DFT results

With r²SCAN, we obtain for BeLiN (P63/mmc) a unit cell volume of 46.01 Å³ and a number of formula units Z of 2.
Calculations on AgLaO (P4/nmm) with HSE06 yield a unit cell volume (6 atoms) of 130.3 Å³ and a volume per atom of 21.71 Å³.
Calculations on Pt2IrSc4 (R-3m) with r²SCAN yield a unit cell volume (hexagonal axes) of 402.8 Å³ and a number of atoms in the cell of 21.
With LDA, we obtain for Si3C2Ge (P3m1) a unit cell volume (12 atoms) of 160.4 Å³ and a volume per atom of 13.37 Å³.
With PET-OMAD-S+D3(BJ) (machine-learned potential), we obtain for β-bismuth monoiodide a unit cell volume (Z = 8) of 571.6 Å³ and a volume per atom of 35.73 Å³.
With LDA, we obtain for SbBr3 (antimony tribromide) (C2/m) a unit cell volume (Z = 4) of 512.0 Å³ and a volume per atom of 32.00 Å³.
Calculations on Hf3P4 (C2/m) with r²SCAN+rVV10 yield a unit cell volume (14 atoms) of 247.2 Å³ and a volume per atom of 17.66 Å³.
With r²SCAN, we obtain for HfCrCN (P3m1) a unit cell volume (Z = 1) of 40.71 Å³.
With r²SCAN+rVV10, we obtain for NpCsGe2Br8 (R-3) a unit cell volume (hexagonal axes) of 1270 Å³ and a number of atoms in the cell of 36.
With r²SCAN, we obtain for MoHfSi3C5 (P3m1) a unit cell volume of 119.2 Å³ and a number of atoms in the cell of 10.
Calculations on W17MnS36 (Amm2) with r²SCAN+rVV10 yield a unit cell volume of 1950 Å³ and a number of formula units Z of 2.
With r²SCAN, we obtain for ZnRh5Fe4 (P4/mmm) a unit cell volume (10 atoms) of 133.9 Å³.